DFT results

We ran DFT-r2SCAN on hexagonal AgCaSb (P6₃mc) and found that its 298.15 K entropy is 127.32 J/(mol K).